| compound | theory | remark | equilibrium interfacial distance d0 [Å] |
|---|---|---|---|
| In(101) in contact with rutile-type TiO2(100) | r2SCAN+rVV10 | - | 2.36 |
| Ag(111) in contact with polar orthorhombic hafnia-type ZrO2(210) | r2SCAN+rVV10 | - | 2.12 |
| Fe(110) in contact with NaTaO3(001) | r2SCAN+rVV10 | - | 1.43 |
| CoAl(110) on LaAlO3(10−10) (rhombohedral perovskite structure) | r2SCAN+rVV10 | - | 1.81 |
| Rh(001) in contact with HfSiO4(100) | r2SCAN+rVV10 | - | 1.92 |
| Re(0001) on LaGaO3(120) (orthorhombic perovskite structure) | r2SCAN+rVV10 | the interface didn't stay intact | 1.34 |
| TiAl(101) in contact with ScN(001) | r2SCAN+rVV10 | - | 1.58 |
| V(110) in contact with MoO2(010) | r2SCAN+rVV10 | - | 1.09 |
| Ni(001) in contact with Li-terminated LiAlO2(101) | r2SCAN+rVV10 | - | 1.59 |
| Ta(110) in contact with α-silicon nitride-type Si3N4(0001) | r2SCAN+rVV10 | - | 1.56 |
| Ca(111) in contact with WSi2(110) | r2SCAN+rVV10 | - | 2.28 |
| TiN(001) on SrVO3(110) (cubic perovskite structure) | r2SCAN+rVV10 | - | 1.96 |